Q: What does r2SCAN+rVV10 give for Sc₂SeTe₂ in R-3m (applied [1-100]–[11-20] shear of +0.75%)?
A: The energy relative to the unstrained cell is 0.163 meV/atom and the shear stress is 0.254 GPa.

Q: What does rVV10 give for Ga₂SeS in R3m (ε_[1-100] = -0.5%, uniaxial)?
A: The energy relative to the unstrained cell is 0.160 meV/atom and the uniaxial stress, positive in tension is -0.428 GPa.

Q: What does r2SCAN+rVV10 give for NbMoTe4 in P-3m1 (+2% biaxial strain in the (0001) plane, other dimensions held) (remark: doubtful: two programs disagree under rev-vdW-DF2)?
A: The energy relative to the unstrained cell is 9.014 meV/atom.

Q: What does PET-MAD-S 1.6 (machine-learned potential) give for scheelite-type strontium tungstate (ε_[110] = -1.6%, uniaxial)?
A: The energy relative to the unstrained cell is 1.258 meV/atom and the uniaxial stress, positive in tension is -1.736 GPa.